Simulation summary

Crystal  Space group  Method  Result
YTaO4 (yttrium tantalum oxide)  P21/c, no. 14  DFT (r2SCAN)  electron density-of-states effective mass 1.3 m_0; CB effective density of states at room temperature 3.6e+19 per cm³; CB1–CB2 separation 0.78 eV; mh 2.9 m_0; effective hole mass for density of states calculations 3.4 m_0; 300 K effective density of valence-band states NV 1.6e+20 per cm³
SrAlSbO5  C2/c  DFT (r2SCAN)  electron density-of-states effective mass 0.43 m_0; CB effective density of states at room temperature 7.2e+18 per cm³; CB1–CB2 separation 2.56 eV; mh 2.8 m_0; effective hole mass for density of states calculations 6.2 m_0; 300 K effective density of valence-band states NV 3.9e+20 per cm³
Sr4Hf3O10 (strontium hafnium oxide)  I4/mmm, no. 139  DFT (r2SCAN)  electron density-of-states effective mass 0.87 m_0; CB effective density of states at room temperature 2e+19 per cm³; CB1–CB2 separation 0.07 eV; mh 2.5 m_0; effective hole mass for density of states calculations 3.5 m_0; 300 K effective density of valence-band states NV 1.6e+20 per cm³
Na2MgSe2 (sodium magnesium selenide)  Ibam, no. 72  r2SCAN+rVV10  electron density-of-states effective mass 0.24 m_0; CB effective density of states at room temperature 3e+18 per cm³; CB1–CB2 separation 1.18 eV; mh 1.5 m_0; effective hole mass for density of states calculations 4.0 m_0; 300 K effective density of valence-band states NV 2e+20 per cm³
Cs2NiTe2 (cesium nickel telluride)  Immm, no. 71  r2SCAN+rVV10  electron density-of-states effective mass 3.0 m_0; CB effective density of states at room temperature 1.3e+20 per cm³; CB1–CB2 separation 1.49 eV; mh 2.0 m_0; effective hole mass for density of states calculations 2.5 m_0; 300 K effective density of valence-band states NV 9.7e+19 per cm³
CeCmV2O8  I-4m2, no. 119  r2SCAN+U  electron density-of-states effective mass 0.64 m_0; CB effective density of states at room temperature 1.3e+19 per cm³; E(next same-spin CB) − E(lowest CB) 0.66 eV; energy separation to the opposite-spin conduction band minimum 0.19 eV; mh 19 m_0; effective hole mass for density of states calculations 16 m_0
ordered CeTa0.5Nb0.5N3  P21/c, no. 14  DFT (r2SCAN)  electron density-of-states effective mass 0.57 m_0; CB effective density of states at room temperature 1.1e+19 per cm³; CB1–CB2 separation 0.27 eV; mh 0.33 m_0; effective hole mass for density of states calculations 0.30 m_0; 300 K effective density of valence-band states NV 4.2e+18 per cm³
KAsH2  Pmmn  DFT (r2SCAN)  electron density-of-states effective mass 0.62 m_0; CB effective density of states at room temperature 1.2e+19 per cm³; CB1–CB2 separation 0.00 eV; mh 0.72 m_0; effective hole mass for density of states calculations 0.98 m_0; 300 K effective density of valence-band states NV 2.4e+19 per cm³
C4Cl2O4Os  C2/c, no. 15  r2SCAN+rVV10  electron density-of-states effective mass 3.5 m_0; CB effective density of states at room temperature 1.7e+20 per cm³; CB1–CB2 separation 0.00 eV; mh 19 m_0; effective hole mass for density of states calculations 22 m_0; 300 K effective density of valence-band states NV 2.6e+21 per cm³
Cl2F2KSc  P4/mmm, no. 123  DFT (r2SCAN)  electron density-of-states effective mass 5.0 m_0; CB effective density of states at room temperature 2.8e+20 per cm³; CB1–CB2 separation 0.00 eV; mh 2.0 m_0; effective hole mass for density of states calculations 4.4 m_0; 300 K effective density of valence-band states NV 2.3e+20 per cm³
BaY2TiN4 (barium yttrium titanium nitride)  Cmcm, no. 63  DFT (r2SCAN)  electron density-of-states effective mass 0.87 m_0; CB effective density of states at room temperature 2e+19 per cm³; CB1–CB2 separation 0.63 eV; mh 1.0 m_0; effective hole mass for density of states calculations 1.1 m_0; 300 K effective density of valence-band states NV 2.7e+19 per cm³
C22H16Cd2N6O8  P-1, no. 2  r2SCAN+rVV10  electron density-of-states effective mass 7.4 m_0; CB effective density of states at room temperature 5e+20 per cm³; CB1–CB2 separation 0.10 eV; mh 7.7 m_0; effective hole mass for density of states calculations 7.6 m_0; 300 K effective density of valence-band states NV 5.2e+20 per cm³
AsLi2Ni3O8  R-3, no. 148  r2SCAN+U  electron density-of-states effective mass 9.1 m_0; CB effective density of states at room temperature 6.9e+20 per cm³; E(next same-spin CB) − E(lowest CB) 0.01 eV; energy separation to the opposite-spin conduction band minimum 1.38 eV; mh 2.1 m_0; effective hole mass for density of states calculations 2.5 m_0
CsAc2F7 (cesium actinium fluoride)  Cmmm, no. 65  DFT (r2SCAN)  electron density-of-states effective mass 0.57 m_0; CB effective density of states at room temperature 1.1e+19 per cm³; CB1–CB2 separation 2.33 eV; mh 3.4 m_0; effective hole mass for density of states calculations 12 m_0; 300 K effective density of valence-band states NV 1.1e+21 per cm³
O4S3Sc4  Amm2, no. 38  DFT (r2SCAN)  electron density-of-states effective mass 2.1 m_0; CB effective density of states at room temperature 7.4e+19 per cm³; CB1–CB2 separation 0.51 eV; mh 0.71 m_0; effective hole mass for density of states calculations 0.92 m_0; 300 K effective density of valence-band states NV 2.2e+19 per cm³
LiErIn2Cl6 (lithium erbium indium chloride)  P21/c, no. 14  r2SCAN+rVV10  electron density-of-states effective mass 1.4 m_0; CB effective density of states at room temperature 4e+19 per cm³; CB1–CB2 separation 0.00 eV; mh 1.8 m_0; effective hole mass for density of states calculations 3.4 m_0; 300 K effective density of valence-band states NV 1.6e+20 per cm³
Bi4V2O11 (bismuth vanadium oxide)  P-1, no. 2  DFT (r2SCAN)  electron density-of-states effective mass 1.4 m_0; CB effective density of states at room temperature 4.1e+19 per cm³; CB1–CB2 separation 0.41 eV; mh 2.5 m_0; effective hole mass for density of states calculations 4.0 m_0; 300 K effective density of valence-band states NV 2e+20 per cm³
intermetallic VIrSn  F-43m, no. 216  DFT (r2SCAN)  electron density-of-states effective mass 1.1 m_0; CB effective density of states at room temperature 2.9e+19 per cm³; CB1–CB2 separation 0.81 eV; mh 1.0 m_0; effective hole mass for density of states calculations 4.3 m_0; 300 K effective density of valence-band states NV 2.3e+20 per cm³
ordered ZnGe0.5Si0.5As2  I-4, no. 82  DFT (r2SCAN)  electron density-of-states effective mass 0.32 m_0; CB effective density of states at room temperature 4.5e+18 per cm³; CB1–CB2 separation 0.43 eV; mh 0.36 m_0; effective hole mass for density of states calculations 0.53 m_0; 300 K effective density of valence-band states NV 9.6e+18 per cm³
Cs2KPdF6  I4/mmm  DFT (r2SCAN)  electron density-of-states effective mass 16 m_0; CB effective density of states at room temperature 1.6e+21 per cm³; E(next same-spin CB) − E(lowest CB) 0.48 eV; effective hole mass for density of states calculations 23 m_0; 300 K effective density of valence-band states NV 2.8e+21 per cm³; E(VB) − E(VB−1) in the spin channel of the valence-band maximum 1.12 eV
C12H11NO7  P-1, no. 2  r2SCAN+rVV10  electron density-of-states effective mass 12 m_0; CB effective density of states at room temperature 1e+21 per cm³; CB1–CB2 separation 0.10 eV; mh 6.7 m_0; effective hole mass for density of states calculations 11 m_0; 300 K effective density of valence-band states NV 8.8e+20 per cm³
C7H7NO3S  P-1, no. 2  r2SCAN+rVV10  electron density-of-states effective mass 6.6 m_0; CB effective density of states at room temperature 4.3e+20 per cm³; CB1–CB2 separation 0.01 eV; mh 5.3 m_0; effective hole mass for density of states calculations 7.2 m_0; 300 K effective density of valence-band states NV 4.9e+20 per cm³
FrNbCl6 (francium niobium chloride)  C2/c, no. 15  r2SCAN+rVV10  electron density-of-states effective mass 6.0 m_0; CB effective density of states at room temperature 3.7e+20 per cm³; CB1–CB2 separation 0.00 eV; mh 8.8 m_0; effective hole mass for density of states calculations 13 m_0; 300 K effective density of valence-band states NV 1.1e+21 per cm³
EuMgH4 (europium magnesium hydride)  Cmc21, no. 36  DFT (r2SCAN)  electron density-of-states effective mass 0.89 m_0; CB effective density of states at room temperature 2.1e+19 per cm³; E(next same-spin CB) − E(lowest CB) 1.06 eV; energy separation to the opposite-spin conduction band minimum 0.34 eV; mh 5.3 m_0; effective hole mass for density of states calculations 4.0 m_0